r²SCAN gives Ti3MoRh2 (P4/mmm) a reflection dip wavelength λ_dip of 430 nm and a dip reflectance of 48 %.